Simulation summary

DFT (PBE) predicts that CsSrGaF6 (F-43m) has a volume of 18.8 Å³/atom.